DFT results

r2SCAN gives monoclinic La-Cu-Sn compound La2CuSn2 (C2/m, no. 12) a convex hull distance ΔE_hull of 37 meV/atom, a crystal binding energy relative to isolated atoms of 4.39 eV per atom, a density of states at the Fermi level of 0.34 per eV per atom, a γ_bare of 4.00 mJ/(mol K²), a calculated density of 7.06 g/cc and a ΔHf (incl. SOC) of -0.734 eV per atom.

r2SCAN predicts that monoclinic potassium lithium yttrium fluoride (KLiYF5) (P2_1/c, no. 14) has a S_vib at 50 K of 12.8 J/(mol K), a S_vib at 100 K of 51.2 J/(mol K), a S_vib at 200 K of 131.2 J/(mol K), a S_vib at 298 K of 195.2 J/(mol K), a S_vib at 600 K of 323.2 J/(mol K) and a S_vib at 1000 K of 423.2 J/(mol K).

r2SCAN predicts that monoclinic AgAsO4 (C2/c, no. 15) has a molar heat capacity at constant volume at 50 K of 21.6 J/(mol K), a molar heat capacity at constant volume at 100 K of 49.2 J/(mol K), a molar heat capacity at constant volume at 200 K of 85.8 J/(mol K), a molar heat capacity at constant volume at 298 K of 108.0 J/(mol K), a molar heat capacity at constant volume at 600 K of 135.6 J/(mol K) and a molar heat capacity at constant volume at 1000 K of 144.0 J/(mol K).

PBEsol+DMFT gives α-VIr a γ of 4.638 mJ/(mol K²).

r2SCAN gives orthorhombic Ta2NbGe (tantalum niobium germanide) (Cmcm, no. 63) a convex hull distance ΔE_hull of 56 meV/atom, a crystal binding energy relative to isolated atoms of 6.86 eV per atom, a density of states at the Fermi level of 0.46 per eV per atom, a γ_bare of 4.32 mJ/(mol K²), a calculated density of 12.54 g/cc and a ΔHf (incl. SOC) of -0.307 eV per atom.

PBEsol+DMFT predicts that orthorhombic VRhAs (vanadium rhodium arsenide) (Pnma, no. 62) has a γ of 19.083 mJ/(mol K²).

r²SCAN, quasi-harmonic to first order, at constant pressure, with the electrons' part, if any predicts that orthorhombic Pd2B (palladium boride) (Pnnm, no. 58) has a constant-pressure heat capacity Cp at 300 K computed with the r2SCAN functional of 64.8 J/(mol K).

r²SCAN+rVV10 gives orthorhombic Hf-Bi compound HfBi2 (Pnnm, no. 58) a convex hull distance ΔE_hull of 13 meV/atom, a crystal binding energy relative to isolated atoms of 4.12 eV per atom, a density of states at the Fermi level of 0.22 per eV per atom, a γ_bare of 1.56 mJ/(mol K²), a calculated density of 12.48 g/cc and a ΔHf (incl. SOC) of -0.175 eV per atom.

r²SCAN+rVV10 gives monoclinic TaVS4 (tantalum vanadium sulfide) (P2/m, no. 10) a convex hull distance ΔE_hull of 13 meV/atom, a crystal binding energy relative to isolated atoms of 5.41 eV per atom, a density of states at the Fermi level of 0.30 per eV per atom, a γ_bare of 4.20 mJ/(mol K²), a calculated density of 5.10 g/cc and a ΔHf (incl. SOC) of -1.145 eV per atom.

r2SCAN gives orthorhombic Sc4GaGeN (Cmcm, no. 63) a convex hull distance ΔE_hull of 59 meV/atom, a crystal binding energy relative to isolated atoms of 5.09 eV per atom, a density of states at the Fermi level of 0.11 per eV per atom, a γ_bare of 1.82 mJ/(mol K²) and a calculated density of 4.32 g/cc.

r²SCAN+rVV10 gives Si0.6Al0.4O1.668N0.088 glass (remark: a learned potential made the glass) a phonon entropy Sph (T = 300 K) of 1.66 k_B per atom and an energy of zero-point motion of 99.9 meV/atom.

r2SCAN gives tetragonal Mg-Rh-Sn compound MgRh4Sn3 (I4/mmm, no. 139) a convex hull distance ΔE_hull of 98 meV/atom, a crystal binding energy relative to isolated atoms of 4.64 eV per atom, a density of states at the Fermi level of 0.44 per eV per atom, a γ_bare of 8.40 mJ/(mol K²), a calculated density of 10.1 g/cc and a ΔHf (incl. SOC) of -0.475 eV per atom.

r2SCAN gives monoclinic Sc3MgN (scandium magnesium nitride) (Cm, no. 8) a convex hull distance ΔE_hull of 62 meV/atom, a crystal binding energy relative to isolated atoms of 4.56 eV per atom, a density of states at the Fermi level of 0.72 per eV per atom, a γ_bare of 8.50 mJ/(mol K²) and a calculated density of 3.02 g/cc.

PBEsol+DMFT gives Ca2Ti2As2OCl2 (I4/mmm) (-1.5% biaxial strain in the (001) plane) a γ of 12.132 mJ/(mol K²).

r2SCAN predicts that tetragonal Sr-Ag-Au compound Sr2AgAu7 (P-4m2, no. 115) has a convex hull distance ΔE_hull of 51 meV/atom, a crystal binding energy relative to isolated atoms of 3.52 eV per atom, a density of states at the Fermi level of 0.39 per eV per atom, a γ_bare of 9.2 mJ/(mol K²), a calculated density of 12.22 g/cc and a ΔHf (incl. SOC) of -0.477 eV per atom.

PBEsol+DMFT predicts that the (001) surface plane of tetragonal FeAlGe (iron aluminum germanide) (P4/nmm, no. 129) (t_film = 10.9 Å) has a γ of 5.259 mJ/(mol K²).

PBEsol+DMFT predicts that orthorhombic Mo-Cu compound MoCu3 (Pmmn, no. 59) has a γ of 12.348 mJ/(mol K²).

r2SCAN predicts that monoclinic Mg-Ga-Sn compound Mg8GaSn2 (C2/m, no. 12) has a convex hull distance ΔE_hull of 99 meV/atom, a crystal binding energy relative to isolated atoms of 2.18 eV per atom, a density of states at the Fermi level of 0.35 per eV per atom, a γ_bare of 9.1 mJ/(mol K²), a calculated density of 3.39 g/cc and a ΔHf (incl. SOC) of -0.088 eV per atom.

a learned potential, quasi-harmonic to first order, at constant pressure, without any electrons' part, on a structure that the potential relaxed and DFT didn't gives cubic Mn3Co4As4 (manganese cobalt arsenide) (P-43m, no. 215) a heat capacity at constant pressure at 300 K by a learned potential of 260 J/(mol K).

PBEsol+DMFT gives W6NiGa (Pm-3) (+1.2% biaxial strain in the (110) plane) a γ of 12.040 mJ/(mol K²).

r2SCAN predicts that YZr5O12 (P1) has a molar heat capacity at constant volume at 50 K of 41 J/(mol K), a molar heat capacity at constant volume at 100 K of 131 J/(mol K), a molar heat capacity at constant volume at 200 K of 272 J/(mol K), a molar heat capacity at constant volume at 298 K of 346 J/(mol K), a molar heat capacity at constant volume at 600 K of 418 J/(mol K) and a molar heat capacity at constant volume at 1000 K of 437 J/(mol K).

r2SCAN predicts that SrPtZnGe2 (I-4m2) has a convex hull distance ΔE_hull of 41 meV/atom, a crystal binding energy relative to isolated atoms of 3.97 eV per atom, a density of states at the Fermi level of 0.33 per eV per atom, a γ_bare of 3.90 mJ/(mol K²), a calculated density of 8.31 g/cc and a ΔHf (incl. SOC) of -0.612 eV per atom.

r2SCAN predicts that orthorhombic ordered LaGe0.5Si0.5 (Amm2, no. 38) has a convex hull distance ΔE_hull of 16 meV/atom, a crystal binding energy relative to isolated atoms of 4.97 eV per atom, a density of states at the Fermi level of 0.67 per eV per atom, a γ_bare of 3.14 mJ/(mol K²) and a calculated density of 5.96 g/cc.

r²SCAN+DMFT at 600 K with a fixed double counting predicts that cubic Mn-Al compound MnAl4 (Im-3m, no. 229) (double counting: fixed, bands: r2scan, kelvin: 600) has a proportion of states on the magnetic ions at the poorer edge of the DMFT band gap, defined as 0 if the gap is absent or set by a broad band of 0.00 % and an electronic heat capacity coefficient by DMFT of 11.0 mJ/(mol K²).

PBEsol+DMFT predicts that hexagonal Y2Ni2Te (yttrium nickel telluride) (P-6m2, no. 187) (biaxial ε∥ = +2%, (0001) plane) has a γ of 10.420 mJ/(mol K²).

r²SCAN+rVV10 gives monoclinic Rb2PbPuSe4 (rubidium lead plutonium selenide) (P2/m, no. 10) a S_vib at 50 K of 70.4 J/(mol K), a S_vib at 100 K of 168.8 J/(mol K), a S_vib at 200 K of 294.4 J/(mol K), a S_vib at 298 K of 371.2 J/(mol K), a S_vib at 600 K of 509.6 J/(mol K) and a S_vib at 1000 K of 611.2 J/(mol K).

PBEsol+DMFT gives trigonal Ni-Au-Ga-Bi compound NiAu5Ga2Bi2 (P3m1, no. 156) a γ of 10.83 mJ/(mol K²).

r2SCAN predicts that monoclinic SmZrF7 (samarium zirconium fluoride) (P2_1/c, no. 14) has a molar heat capacity at constant volume at 50 K of 45.9 J/(mol K), a molar heat capacity at constant volume at 100 K of 106.2 J/(mol K), a molar heat capacity at constant volume at 200 K of 166.5 J/(mol K), a molar heat capacity at constant volume at 298 K of 191.7 J/(mol K), a molar heat capacity at constant volume at 600 K of 215.1 J/(mol K) and a molar heat capacity at constant volume at 1000 K of 220.5 J/(mol K).

r2SCAN gives Ca3Zn2 (Immm) a convex hull distance ΔE_hull of 26 meV/atom, a crystal binding energy relative to isolated atoms of 2.02 eV per atom, a density of states at the Fermi level of 0.75 per eV per atom, a γ_bare of 8.90 mJ/(mol K²) and a calculated density of 2.96 g/cc.

r2SCAN predicts that hexagonal Ti2Cr3Si (titanium chromium silicide) (P6_3/mmc, no. 194) has a convex hull distance ΔE_hull of 140 meV/atom, a crystal binding energy relative to isolated atoms of 4.30 eV per atom, a density of states at the Fermi level of 0.89 per eV per atom, a γ_bare of 12.54 mJ/(mol K²) and a calculated density of 5.86 g/cc.

PBEsol+DMFT gives the tetragonal Sc-Rh-Ga compound Sc3RhGa2(110) surface (P4/mmm, no. 123) (t_film = 9.3 Å) a γ of 8.346 mJ/(mol K²).

PBEsol+DMFT predicts that rhombohedral Ta-Ru-Ni-Al compound TaRu4NiAl2 (R-3m, no. 166) has a γ of 10.792 mJ/(mol K²).